Simulation summary

- BaSrMgMoO6 (F-43m): DFT-r2SCAN ρ_calc 5.73 g/cm^3, energy above the convex hull of competing phases 10 meV/atom, E_coh 5.70 eV atom⁻¹